Computed values

r²SCAN+rVV10 with HSE06 band edges run on rhombohedral GaAlSb2 (R3m, #160), gallium vacancy, in the growth that favours it most finished: formation energy with Fermi level at valence band top (charge 0) = 2.55 eV, formation energy with Fermi level at valence band top (charge -1) = 2.58 eV, formation energy with Fermi level at valence band top (charge -2) = 3.06 eV, formation energy with Fermi level at valence band top (charge -3) = 3.78 eV
DFT-HSE06 run on tetragonal Ca2LaGaN (P4/mmm, #123) finished: formation energy = -0.72 eV/atom
DFT-r2SCAN run on rhombohedral HgRhF6 (R-3, #148), neutral mercury interstitial, 32-atom cell finished: largest shift of a host atom = 0.774 Å
DFT-r2SCAN run on orthorhombic CoAsS (Pmn21, #31), at 600 K finished: lattice thermal conductivity (a) = 20 W/(m K), lattice thermal conductivity (b) = 16 W/(m K), lattice thermal conductivity (c) = 18 W/(m K)
r²SCAN+U run on rhombohedral FeScIn2O6 (R3, #146), at 600 K finished: cubic forces at classical thermal displacements percent of harmonic = 22, four phonon percent of heat carrying phonons scattering = 8, tunnelling percent of conductivity = 11
r²SCAN+rVV10 run on non-crystalline Zr0.63Hf0.32La0.05O1.975 (remark: a learned potential made the glass) finished: density = 6.80 g/cm³
DFT-PBEsol run on tetragonal Hg2Zn5S7 (I-4m2, #119), -1% biaxial strain in the (001) plane finished: mean electron effective mass = 0.13 m_e
DFT-r2SCAN run on rhombohedral V3Fe4Ga (R-3m, #166) finished: plasma frequency = 3.02 eV, rms Fermi velocity = 2.28 ×10⁵ m/s, resistivity times mean free path = 13.3 ×10⁻¹⁶ Ω m², lowest plasma frequency = 2.99 eV, highest plasma frequency = 3.09 eV, resistivity times mean free path along best axis = 13.1 ×10⁻¹⁶ Ω m²
DFT-r2SCAN run on Ti2Ga3Al4 (C2/m) finished: colour CIELAB (L*) = 81, colour CIELAB (a*) = 1, colour CIELAB (b*) = 2, colour CIELAB (C*) = 2
DFT-PBEsol run on monoclinic La4Sc4SeS (C2/m, #12), on the lattice of La4Al4SeS finished: density of states within about 0.2 eV of the Fermi level = 1.503 states/eV per atom
r²SCAN, against HSE06's band edges run on orthorhombic PbZrO3 (Pbam, #55), silver replacing lead finished: defect's donor level, below the conduction-band bottom = 3.22 eV, defect's acceptor level, above the valence-band top = 0.64 eV, defect's deepest level, from the nearer band edge = 0.64 eV
r²SCAN with HSE06 band edges run on Al2Se3 (Cc), N on Se's site, site 4a at 0.36 0.41 0.12, in the growth that favours it most (remark: further charges may be stable) finished: formation energy with Fermi level at valence band top (charge 0) = 1.61 eV, formation energy with Fermi level at valence band top (charge -1) = 2.26 eV
r²SCAN shifted to the HSE06 gap run on AlAm3O6 (Cmc21) finished: refractive index at 589 nm (along a) = 2.39, refractive index at 589 nm (along b) = 2.33, refractive index at 589 nm (along c) = 2.35
DFT-r2SCAN run on Zr4NiCu (I422) finished: states at the Fermi level per eV per atom of its element (Zr 4d) = 1.04, states at the Fermi level per eV per atom of its element (Ni 3d) = 0.36, states at the Fermi level per eV per atom of its element (Cu 3d) = 0.11
r²SCAN with HSE06 band edges run on BaW in contact with amorphous Al2O3 (remark: a learned potential made the glass; doubtful) finished: hole barrier = 5.042 eV
rVV10 run on trigonal TiZrTaSe6 (P3m1, #156), +0.75% biaxial strain in the (0001) plane finished: lowest optical phonon at the zone centre (negative if imaginary) = 21.38 cm⁻¹
DFT-PBEsol run on monoclinic KTlPdClBr3 (Pm, #6) finished: mean electron effective mass = 0.75 m_e
r²SCAN+rVV10 run on rhombohedral BaSrTe2 (R-3m, #166), at 600 K finished: lattice thermal conductivity = 3.2 W/(m K), isotopically pure lattice thermal conductivity = 3.2 W/(m K), lattice thermal conductivity in 100 nm grains = 2.6 W/(m K), lattice thermal diffusivity = 3.1 mm²/s, isochoric heat capacity = 1.03 MJ/(m³ K), heat capacity weighted anharmonic linewidth percent of frequency = 2.3
DFT-r2SCAN run on cubic CoRh5S8 (F-43m, #216) finished: bulk over shear modulus = 2.21, longitudinal sound speed = 5.51 km/s, transverse sound speed = 2.93 km/s, mean sound speed = 3.27 km/s, Debye temperature = 379 K, minimum lattice thermal conductivity = 0.96 W/(m K)
PET-OMat-S (machine-learned potential) run on VFe5 (P2/m) finished: volume = 11.7 Å³/atom
DFT-r2SCAN run on Pt3Be2 (P-3m1), (11-20) surface finished: work function = 5.07 eV
r²SCAN+SOC run on BaGa2As2O7 (R32), electrons finished: Seebeck coefficient at 900 K (doping 1e+18 per cm³) = -754 μV/K, Seebeck coefficient at 900 K (doping 1e+19 per cm³) = -555 μV/K, Seebeck coefficient at 900 K (doping 1e+20 per cm³) = -357 μV/K, Seebeck coefficient at 900 K (doping 1e+21 per cm³) = -155 μV/K
r²SCAN+SOC run on tetragonal FeRh9Pt2 (P4/mmm, #123) finished: orbital moments (spins along c, Pt) = 0.005 μB, orbital moments (spins along a, Pt) = 0.006 μB
DFT-r2SCAN run on monoclinic Pb2ZrTiO6 (Cm, #8) (remark: has imaginary modes) finished: most imaginary phonon frequency = -31 cm-1, highest phonon frequency = 813 cm-1, highest longitudinal phonon frequency at gamma = 722 cm-1